First-principles data

## Sr2PtInO6 (P21/c)
DFT (r2SCAN) results
C_V at 50 K: 41 J/(mol K)
C_V at 100 K: 102 J/(mol K)
C_V at 200 K: 173 J/(mol K)
C_V at 298 K: 206 J/(mol K)
C_V at 600 K: 236 J/(mol K)
C_V at 1000 K: 245 J/(mol K)

## AcSI (R-3m)
r2SCAN+rVV10 results
C_V at 50 K: 36.3 J/(mol K)
C_V at 100 K: 55.8 J/(mol K)
C_V at 200 K: 68.4 J/(mol K)
C_V at 298 K: 71.7 J/(mol K)
C_V at 600 K: 74.1 J/(mol K)
C_V at 1000 K: 74.4 J/(mol K)

## GdGaGe2O7 (P21/c)
DFT (r2SCAN) results
C_V at 50 K: 32 J/(mol K)
C_V at 100 K: 87 J/(mol K)
C_V at 200 K: 160 J/(mol K)
C_V at 298 K: 201 J/(mol K)
C_V at 600 K: 250 J/(mol K)
C_V at 1000 K: 265 J/(mol K)

## Hf2TlC MAX phase
DFT (r2SCAN) results
C_V at 50 K: 32.4 J/(mol K)
C_V at 100 K: 58.4 J/(mol K)
C_V at 200 K: 76.8 J/(mol K)
C_V at 298 K: 86.0 J/(mol K)
C_V at 600 K: 95.6 J/(mol K)
C_V at 1000 K: 98.0 J/(mol K)

## chalcopyrite-type zinc germanium phosphide (ZnGeP2)
DFT (r2SCAN) results
C_V at 50 K: 19.2 J/(mol K)
C_V at 100 K: 44.4 J/(mol K)
C_V at 200 K: 75.6 J/(mol K)
C_V at 298 K: 87.2 J/(mol K)
C_V at 600 K: 96.4 J/(mol K)
C_V at 1000 K: 98.4 J/(mol K)
expt.: heat capacity 92.8 J/(mol K) (single crystal)

## Sr(OH)2·H2O (Pmc21)
r2SCAN+rVV10 results
C_V at 50 K: 18.4 J/(mol K)
C_V at 100 K: 50.4 J/(mol K)
C_V at 200 K: 90.4 J/(mol K)
C_V at 298 K: 112.8 J/(mol K)
C_V at 600 K: 144.8 J/(mol K)
C_V at 1000 K: 162.4 J/(mol K)

## TiSn6F16 (C2/c)
r2SCAN+rVV10 results
C_V at 50 K: 168 J/(mol K)
C_V at 100 K: 308 J/(mol K)
C_V at 200 K: 451 J/(mol K)
C_V at 298 K: 508 J/(mol K)
C_V at 600 K: 554 J/(mol K)
C_V at 1000 K: 566 J/(mol K)

## manganese uranate (MnUO4) (Imma)
r2SCAN+U results
C_V at 50 K: 21.0 J/(mol K)
C_V at 100 K: 56.4 J/(mol K)
C_V at 200 K: 100.8 J/(mol K)
C_V at 298 K: 121.8 J/(mol K)
C_V at 600 K: 141.0 J/(mol K)
C_V at 1000 K: 146.4 J/(mol K)

## calcium metatantalate (CaTa2O6) (P42/mnm)
DFT (r2SCAN) results
C_V at 50 K: 27.9 J/(mol K)
C_V at 100 K: 71.1 J/(mol K)
C_V at 200 K: 135.9 J/(mol K)
C_V at 298 K: 171.0 J/(mol K)
C_V at 600 K: 207.9 J/(mol K)
C_V at 1000 K: 217.8 J/(mol K)

## MgPdPt2O6 (Cmmm)
DFT (r2SCAN) results
C_V at 50 K: 21 J/(mol K)
C_V at 100 K: 65 J/(mol K)
C_V at 200 K: 135 J/(mol K)
C_V at 298 K: 179 J/(mol K)
C_V at 600 K: 227 J/(mol K)
C_V at 1000 K: 241 J/(mol K)

## CuCrGeS4 (Imma)
DFT (r2SCAN) results
C_V at 50 K: 27.3 J/(mol K)
C_V at 100 K: 78.4 J/(mol K)
C_V at 200 K: 135.8 J/(mol K)
C_V at 298 K: 154.7 J/(mol K)
C_V at 600 K: 169.4 J/(mol K)
C_V at 1000 K: 172.9 J/(mol K)

## Ba2LaMoO6 (P21/c)
r2SCAN+U results
C_V at 50 K: 60 J/(mol K)
C_V at 100 K: 120 J/(mol K)
C_V at 200 K: 184 J/(mol K)
C_V at 298 K: 212 J/(mol K)
C_V at 600 K: 238 J/(mol K)
C_V at 1000 K: 245 J/(mol K)